Calculated properties

Compound & Symmetry & System & experimental value & Functional & Remark & Result \\
\hline
IrNb2HfO8 & No. 65 & (010) slab, 10.2 Å thick film & - & PBEsol+DMFT & doubtful: the run may have ended in a false, metastable or unconverged electronic or spin state & electronic specific heat coefficient 13.24 mJ/(mol K²) \\
CuPd14Hf & No. 123 & - & - & r2SCAN meta-GGA & - & E_above_hull 20 meV atom⁻¹; cohesive energy 4.48 eV/atom; density of states at the Fermi level 1.03 per eV per atom; bare Sommerfeld coefficient 38.7 mJ/(mol K²); density 11.99 g/cm3; energy of formation including the spin-orbit interaction -0.250 eV/atom \\
AlZn2Rh5 & No. 139 & - & - & r2SCAN meta-GGA & - & E_above_hull 103 meV atom⁻¹; cohesive energy 4.66 eV/atom; density of states at the Fermi level 0.66 per eV per atom; bare Sommerfeld coefficient 12.40 mJ/(mol K²); density 10.31 g/cm3 \\
Ba3Bi2MgO9 & P-3m1 & - & - & r2SCAN meta-GGA & - & E_above_hull 0.0 meV atom⁻¹; cohesive energy 4.71 eV/atom; density of states at the Fermi level 0.019 per eV per atom; bare Sommerfeld coefficient 0.6 mJ/(mol K²); density 7.47 g/cm3; energy of formation including the spin-orbit interaction -2.120 eV/atom \\
Cu2LiSi & No. 225 & at 5 gigapascals & - & PET-OMAD-S (machine-learned potential) & - & min. optical phonon freq. at Γ (imag. as negative) 147.4 cm^-1; direction-averaged CLTE at 300 K 16.33 10⁻⁶/K; macroscopic Grüneisen parameter at 300 K 1.969; constant-pressure heat capacity (Cp) at 300 K 88.28 J/(mol K); S_298.15 103.80 J/(mol K) \\
Sc4Se5S & No. 12 & - & - & r2SCAN meta-GGA & - & molar heat capacity at constant volume at 50 K 69 J/(mol K); molar heat capacity at constant volume at 100 K 157 J/(mol K); molar heat capacity at constant volume at 200 K 218 J/(mol K); molar heat capacity at constant volume at 298 K 234 J/(mol K); molar heat capacity at constant volume at 600 K 246 J/(mol K); molar heat capacity at constant volume at 1000 K 248 J/(mol K) \\
Zn17Gd2 & No. 166 & - & - & r2SCAN meta-GGA & - & E_above_hull 0.0 meV atom⁻¹; cohesive energy 2.02 eV/atom; density of states at the Fermi level 0.21 per eV per atom; bare Sommerfeld coefficient 9.5 mJ/(mol K²); density 8.01 g/cm3 \\
gamma-magnesium dihydride (MgH2) & No. 60 & Pbcn starting configuration & MgH2 (P42/mnm): heat capacity 35.4 J/(mol K) (single crystal, 298 K), standard entropy 31.1 J/(mol K) (single crystal, 298 K) & GGA-PBEsol & - & min. optical phonon freq. at Γ (imag. as negative) 177.7 cm^-1; constant-pressure heat capacity (Cp) at 300 K 35.70 J/(mol K); S_298.15 31.86 J/(mol K) \\
In3AgSb2Te2 & No. 115 & - & - & r2SCAN+rVV10, harmonic, at constant volume & - & constant-volume heat capacity at 298 K (r2SCAN, harmonic approximation) 193.6 J/(mol K) \\
Zn2Te3O8 & C2/c & - & - & r2SCAN+rVV10, harmonic, at constant volume & - & constant-volume heat capacity at 298 K (r2SCAN, harmonic approximation) 254 J/(mol K) \\
PdSr10 & No. 12 & - & - & r2SCAN meta-GGA & - & E_above_hull 0.0 meV atom⁻¹; cohesive energy 2.16 eV/atom; density of states at the Fermi level 0.58 per eV per atom; bare Sommerfeld coefficient 15.1 mJ/(mol K²); density 2.83 g/cm3 \\
NaLiS & P4/nmm & - & - & r2SCAN meta-GGA & - & molar heat capacity at constant volume at 50 K 12.0 J/(mol K); molar heat capacity at constant volume at 100 K 34.8 J/(mol K); molar heat capacity at constant volume at 200 K 57.6 J/(mol K); molar heat capacity at constant volume at 298 K 66.0 J/(mol K); molar heat capacity at constant volume at 600 K 72.3 J/(mol K); molar heat capacity at constant volume at 1000 K 73.8 J/(mol K) \\
MoMg3N4 & No. 31 & - & - & r2SCAN meta-GGA & - & S_vib(50 K) 4.0 J/(mol K); S_vib(100 K) 21.6 J/(mol K); S_vib(200 K) 71.2 J/(mol K); S_vib(298 K) 120.8 J/(mol K); S_vib(600 K) 234.4 J/(mol K); S_vib(1000 K) 329.6 J/(mol K) \\
Hf2MgSc9 & No. 123 & - & - & r2SCAN meta-GGA & - & E_above_hull 89 meV atom⁻¹; cohesive energy 4.14 eV/atom; density of states at the Fermi level 1.00 per eV per atom; bare Sommerfeld coefficient 28.2 mJ/(mol K²); density 4.50 g/cm3; energy of formation including the spin-orbit interaction 0.079 eV/atom \\
Ni2BaAs2 & No. 12 & - & - & PBEsol+DMFT & - & electronic specific heat coefficient 8.995 mJ/(mol K²) \\
MnP-type palladium monosilicide (PdSi) & No. 62 & under uniaxial strain of +0.75% in the [010] direction & - & PBEsol+DMFT & - & electronic specific heat coefficient 1.088 mJ/(mol K²) \\